Compound  Space group  Method  evGW0 direct band gap [eV]
inverse spinel zinc orthostannate  Imma  evGW0 from r2SCAN  3.59
KAgF2  I41/amd  evGW0 from PBE  5.20